{"formula": "Ca2RhCuGa", "sg": "Imm2, orthorhombic", "case": "(110) surface plane, terminated by Ga over Ca", "xc": "r2SCAN", "work function [eV]": 3.36}
{"formula": "Sr3CaCu4O8", "sg": "Pmmm, orthorhombic", "case": "(010) surface plane, terminated by half a layer of Cu4O4 over Sr3CaO4", "xc": "r2SCAN", "work function [eV]": 5.02}
{"formula": "ZnPtAsO6", "sg": "P-31c, trigonal", "case": "(10-12) surface plane, terminated by 2 O over O", "xc": "r2SCAN", "work function [eV]": 6.88}
{"formula": "Zr3VS8", "sg": "R-3m, rhombohedral", "case": "ultrathin sheet, 1-layer slab", "xc": "r2SCAN+rVV10", "work function [eV]": 6.35}
{"formula": "Nb5SiSb2", "sg": "I4/mcm, tetragonal", "case": "(101) surface plane", "xc": "r2SCAN+rVV10", "work function [eV]": 4.30}
{"formula": "Co2ZnSi", "sg": "P4/mmm, tetragonal", "case": "(110) surface plane, 11.4 Å slab", "xc": "r2SCAN", "work function [eV]": 4.90}
{"formula": "double perovskite Ba2MgReO6", "case": "(111) surface plane, terminated by Mg over BaO3", "xc": "r2SCAN", "work function [eV]": 2.32}
{"formula": "B2 ZrRu", "sg": "Pm-3m", "case": "(111) surface, ending in Zr over Ru", "xc": "r2SCAN", "work function [eV]": 2.98}
{"formula": "Cu3Au-type PtCu3", "case": "(110) surface plane, terminated by PtCu over 2 Cu", "xc": "r2SCAN", "work function [eV]": 4.69}
{"formula": "Ni3InGa2", "sg": "P6/mmm, hexagonal", "case": "(20-21) surface plane, spin-restricted", "xc": "r2SCAN", "work function [eV]": 4.49}
{"formula": "tetragonal V2O(PO4)", "case": "(110) surface plane, terminated by half a layer of OP over V2O4", "xc": "r2SCAN", "work function [eV]": 4.06}
{"formula": "D022 TiAl3", "sg": "I4/mmm, tetragonal", "case": "(101) surface plane", "xc": "r2SCAN", "work function [eV]": 4.38}
{"formula": "WGe2", "sg": "I4/mmm", "case": "(101) surface, 12.3 Å film", "xc": "LDA", "work function [eV]": 4.93}
{"formula": "BaLaPdPt", "sg": "Pmmn, orthorhombic", "case": "(001) surface plane", "xc": "r2SCAN+rVV10", "work function [eV]": 2.03}
{"formula": "LiLaMg2", "sg": "F-43m, cubic", "case": "(110) surface plane", "xc": "r2SCAN", "work function [eV]": 3.21}
{"formula": "Ag5In2Sn2", "sg": "P-1, triclinic", "case": "(010) surface plane, 15.2 Å slab", "xc": "PBEsol", "work function [eV]": 4.15}
{"formula": "Hf3Au5", "sg": "P4/mmm, tetragonal", "case": "(110) surface plane, 4.9 Å slab", "xc": "LDA", "work function [eV]": 4.25}
{"formula": "Ta3In", "sg": "Fm-3m, cubic", "case": "(331) surface plane", "xc": "r2SCAN", "work function [eV]": 4.41}
{"formula": "Cr7Al45", "sg": "C2/m, monoclinic", "case": "(100) surface plane, terminated by 2 Al over Al and Al", "xc": "r2SCAN", "work function [eV]": 4.48}
{"formula": "NiCu3Al", "sg": "R3m, rhombohedral", "case": "(11-20) surface plane, 5.2 Å slab", "xc": "r2SCAN", "remark": "doubtful", "work function [eV]": 4.24}
{"formula": "Hf3O", "sg": "R-3c, rhombohedral", "case": "(10-11) surface plane", "xc": "r2SCAN", "work function [eV]": 3.23}
{"formula": "Zr2TaC2", "sg": "C2/c, monoclinic", "case": "(010) surface plane, terminated by half a layer of Zr over half a layer of Zr and ZrC2", "xc": "r2SCAN", "work function [eV]": 2.64}
{"formula": "Ti5TaC5", "sg": "C2/m", "case": "(010) surface, ending in Ti5TaC5 over Ti5TaC5", "xc": "r2SCAN", "work function [eV]": 3.84}
{"formula": "Ag2Te3S", "sg": "Cc, monoclinic", "case": "(001) surface plane, terminated by Te over Te and S", "xc": "r2SCAN+rVV10", "work function [eV]": 5.53}